Computed values

rVV10 predicts that C5H3I2N (Fmm2) (-0.75% uniaxial strain along [100]) has an electron effective mass of 0.85 m_e.
r2SCAN predicts that YInSn2 (I4/mmm) has an absorption of a small sphere in water (400 to 700 nm) of 9.3 μm²/μm³ and an absorption of a small sphere in water (700 to 1350 nm) of 3.0 μm²/μm³.
r2SCAN predicts that ZrTiAu (Imma) has a volume of 18.9 Å³/atom.
r2SCAN gives glassy Mo₀.₄Al₀.₂₃Y₀.₂Zr₀.₁₇ (remark: a learned potential made the glass) a Kubo-Greenwood resistivity at 300 K of 180 μΩ cm.